First-principles data

## TcMnSi2 [P21]
PBEsol results
volumetric mass density: 7.03 g/cm³
total density of states (TDOS) at E_F: 0.64 per eV per atom

## Heusler Ru2FeSn
PBE results
volumetric mass density: 10.37 g/cm³
formation energy ΔE_cp relative to the most competing phases: 75 meV/atom
E_coh: 5.39 eV/atom
total density of states (TDOS) at E_F: 0.53 per eV per atom

## monoclinic Ga2SnBr4 [C2/m]
r2SCAN+rVV10 results
volumetric mass density: 4.66 g/cm³
formation energy ΔE_cp relative to the most competing phases: 96 meV/atom
E_coh: 2.83 eV/atom

## Sn2S3Se, sheet
PBEsol results
remark: doubtful
CBM effective mass: 0.37 m_0

## tetragonal Tl4(OCN)Cl3 [P4mm]
r²SCAN results
total magnetic moment per atom: 0.00 Bohr magnetons per atom

## tetragonal SrMg4Ga3 [P4/mmm]
PBEsol results
volumetric mass density: 3.56 g/cm³
total density of states (TDOS) at E_F: 0.38 per eV per atom

## tetragonal VCr4GeB2 [I4/mcm]
r²SCAN results
total magnetic moment per atom: 0.41 Bohr magnetons per atom

## rhombohedral TiHCl [R-3m]
r2SCAN+rVV10 results
remark: the magnetic order is undecided
largest site-resolved magnetic moment: 0.08 μ_B
J_s: 0.04 T
magnitude of the spin polarization at the Fermi level: 24 %
lowest energy among non-FM spin configurations, referenced to FM: 0.0 meV per magnetic atom